DFT results

According to PET-OMat-S (machine-learned potential), orthorhombic niobium carbide (Immm) has a conventional cell volume of 45.70 Å³ and a number of atoms in the cell of 4.